First-principles data

Task: estimate the HSE06 result for InPO4·2H2O in P21/c.
Answer: theoretical bandgap 6.04 eV

Task: estimate the HSE06 result for ULi2Cs2S4 in C2/m, #12.
Answer: theoretical bandgap 2.63 eV

Task: estimate the HSE06 result for Al2SbP in I-42d, #122.
Answer: theoretical bandgap 1.79 eV

Q: What does HSE06 give for PuOF in P4/nmm, #129?
A: The theoretical bandgap is 3.03 eV.

Q: What does HSE06 give for AlBN2 in Cm (at 3 GPa)?
A: The theoretical bandgap is 4.25 eV.

Q: What does HSE06 give for Tl4TeCl2 in I-42d, #122?
A: The theoretical bandgap is 1.49 eV.

Q: What does HSEsol give for InPdTiZr in P4mm, #99?
A: The theoretical bandgap is 0.00 eV.

Task: estimate the r²SCAN+rVV10 result for C13H10N2O4 in P21, #4.
Answer: theoretical bandgap 2.33 eV

Task: estimate the r²SCAN+rVV10 result for ZnCdTe2 in P-4m2, #115.
Answer: theoretical bandgap 1.38 eV

Task: estimate the HSE06 result for Sn2Ag2Ca3P4 in P-3m1, #164.
Answer: theoretical bandgap 0.00 eV

Task: estimate the B3PW91 result for Be2SeTe in I-42d, #122.
Answer: theoretical bandgap 3.39 eV

Q: What does HSE06 give for RbCs6OBr in P312, #149?
A: The theoretical bandgap is 0.00 eV.